Computed values

HfCuCsS3 in P2_1/m was studied in the RPA on a reaction (on r²SCAN's orbitals, with some energies from r²SCAN) (remark: with the correction of another form of a product), where its RPA reaction energy for release of solid S equals 1.68 eV per S atom.